Compound & Symmetry & Theory & Remark & Result \\
\hline
Ta₅Cr₃ & No. 123 & r2SCAN meta-GGA & - & unit cell volume 124.1 Å³; number of atoms in the cell 8 \\
BaYFe₂O₅ & No. 123 & DFT (PBEsol) & not the ground state & unit cell volume 107.4 Å³; number of atoms in the cell 9 \\
HfTiO4 & Pc & DFT (PBE) & - & unit cell volume (12 atoms) 133.1 Å³; volume per atom 11.09 Å³ \\
ordered Cd₀.₂₅Zn₀.₇₅Se₀.₅Te₀.₅ & No. 8 & DFT-LDA & - & unit cell volume (16 atoms) 422.6 Å³ \\
AsSBr & No. 2 & DFT-LDA & - & unit cell volume (Z = 2) 138.2 Å³ \\
Cu₃InO₃ & No. 52 & r2SCAN+rVV10 & - & unit cell volume 693.8 Å³; number of atoms in the cell 56 \\
ordered GeAs₀.₅P₀.₅ & No. 109 & HISS & - & unit cell volume 298.6 Å³; number of atoms in the cell 16; volume per atom 18.66 Å³ \\
CaMg2Au2Ga2 & R-3m & r2SCAN meta-GGA & - & unit cell volume (hexagonal axes, 21 atoms) 431.6 Å³; volume per atom 20.55 Å³ \\
MgPbBi2 & P4/mmm & DFT-LDA & - & unit cell volume (Z = 1) 111.0 Å³ \\
Ru₂PtNiSi₄ & No. 38 & N12 & - & unit cell volume 206.9 Å³; number of atoms in the cell 16; volume per atom 12.93 Å³ \\
Fe₅Pt₃ & No. 123 & r2SCAN meta-GGA & - & unit cell volume (Z = 1) 108.2 Å³ \\
Al₂Ga₄SeS₅ & No. 8 & r2SCAN+D3(BJ) & - & unit cell volume 530.9 Å³; number of atoms in the cell 24; volume per atom 22.12 Å³ \\